Compound & Symmetry & System & Functional & Result & experiment \\
\hline
geikielite (MgTiO3) & R-3 & N on O's site, in the growth that favours it most & r²SCAN with HSE06 band edges & ΔHf (EF = E_VBM + Eg/2) 2.30 eV & - \\
TlAg2TcCl8 & P-1 & - & r²SCAN+rVV10 & magnetic moment 0.0 Bohr magnetons per atom & - \\
Ba6Se5 & C2/m & - & r²SCAN+rVV10 & interstitial electron count per f.u. 0.43 & - \\
IrCoCuSi & F-43m & Pd dopant on a Cu site, 1-in-8 replacement & r2SCAN & unit cell dimension a 5.748 Å; mean dopant–neighbour distance over the 8 closest atoms 2.551 Å; per-atom volume change ΔV/V0 1.334 % & - \\
Zr3NbS8 & R-3m & - & HSE06 & calculated band gap 0.0 eV & - \\
BiAs3S6 & P2_1/m & nanosheet, 1-layer-thick film & PET-OMAD-S+D3(BJ) (machine-learned potential) & cleavage energy 0.9 J/m² & - \\
FeCrF5 & P-1 & - & r²SCAN+U & effective mass of electrons in the [101] direction 0.62 mₑ; me* at 11° from [110] 4.4 mₑ; me* at 10° from [1−1−1] 6.1 mₑ & - \\
K2LaYO4 & P2/m & +3.38% shear strain between [010] and [001] & PBEsol & lowest q = 0 optical phonon frequency ν_opt (minus sign if imaginary) 85.92 cm-1; orientationally averaged electronic relative permittivity εr,∞ 3.705; direction-averaged n(0) 1.925 & - \\
InS & Pnnm & - & HSE06 & Nv*K* for holes (HSE06) 2.5; minimum effective mass of holes over all directions at the HSE06 level 0.43 mₑ; HSE06 hole effective mass along the heaviest direction 1.49 mₑ; minimum vertical separation between the two highest valence bands near the VBM (HSE06) 0.40 eV; assured valence-band Fermi surface complexity factor Nv*K* from HSE06 2.4; assured DOS mass md* for holes from HSE06 1.36 mₑ & - \\
Tl2PdBr2Cl2 & Cmmm & - & HSE06 & calculated band gap 1.6 eV & - \\
La4PSeS2 & P2/m & - & r²SCAN+rVV10 & ratio of absorption cross-section to particle volume for a small sphere suspended in water at wavelengths of 400 to 700 nm 16 μm²/μm³; ratio of absorption cross-section to particle volume for a small sphere suspended in water at wavelengths of 700 to 1350 nm 31 μm²/μm³ & - \\
MgZn10In & Pmmm & - & r2SCAN & mass per unit volume 6.67 g/cm³ & - \\
TmZn5 & P6_3/mmc & - & r2SCAN & 5d-projected electron count per Tm site in the occupied bands 3.0; occupied Tm 5d band center relative to the Fermi level -2.25 eV; 3d-projected electron count per Zn site in the occupied bands 10; occupied Zn 3d band center relative to the Fermi level -7.72 eV & - \\
α-BeBr2 & - & - & LDA & E_f -1.0 eV/atom & formation enthalpy -353.5 kJ/mol, or -1.221 eV/atom (298.15 K) \\
Ba2AgBi2 & C2/m & - & r²SCAN+rVV10 & ωp 0.79 eV; √⟨v_F²⟩ 4.20 ×10⁵ m/s; figure of merit ρ0λ 358 ×10⁻¹⁶ Ω m²; lowest free-carrier plasma energy 0.40 eV; ħω_p (max) 1.05 eV; ρ × λ (best axis) 223 ×10⁻¹⁶ Ω m² & - \\
C15H16N2 & P-1 & - & r²SCAN+rVV10 & stiffness matrix element C44 6.9 GPa; stiffness matrix element C55 8.0 GPa; stiffness matrix element C66 4.9 GPa; stiffness matrix element C14 0.6 GPa; stiffness matrix element C15 -6.0 GPa; stiffness matrix element C16 -0.4 GPa & - \\
Ca4AsPO & I4mm & - & r2SCAN & dNN(Ca–O) 2.26 Å; dNN(Ca–P) 2.88 Å; dNN(Ca–As) 2.94 Å & - \\
Zn2TiO4 & C2/m & - & r2SCAN & me* 2.00 mₑ & - \\
B19 MoRh & - & - & PBEsol & lowest q = 0 optical phonon frequency ν_opt (minus sign if imaginary) 82.27 cm-1 & - \\
tetragonal scheelite BiVO4 & - & - & DD-r²SCANH & calculated band gap 3.5 eV & - \\
LiZnGaF6 & P42nm & - & r²SCAN shifted to the HSE06 gap & threshold energy for direct absorption of 1 per micrometer 8.11 eV; calculated energy difference ΔE (absorption onset minus band gap) 0.64 eV; threshold energy for direct absorption of 10 per micrometer 8.87 eV; direct contribution to the absorption coefficient at 589 nm 0.00 per μm; ideal PCE at 0.5 μm absorber thickness (direct transitions only) 0.0 % & - \\
Hf2Co7 & Fmmm & - & r2SCAN & mass per unit volume 11 g/cm³ & - \\
RhSnF6 & P-1 & - & r2SCAN & magnetic moment 0.1 Bohr magnetons per atom & - \\
AlGaB2N3Sb & R3m & 2 + 2 superlattice & r²SCAN+rVV10 & E_f -0.5 eV/atom & - \\